Calculated properties

r²SCAN predicts that amorphous SiO2/HfO2 with an oxide layer of 75% P and 25% Mg (remark: a learned potential made the glass) has a gate threshold voltage shift of -0.428 V, an extra thickness of 3.29 Å and a per-cation energy referenced to the corresponding crystalline oxide of -0.770 eV. r²SCAN gives the amorphous SiO2/largely crystalline HfO2 stack with an Rb–Ti oxide layer, 75% Rb and 25% Ti (remark: a learned potential made the glass) a gate threshold voltage shift of -1.564 V, an extra thickness of 2.786 Å and a per-cation energy referenced to the corresponding crystalline oxide of -1.530 eV.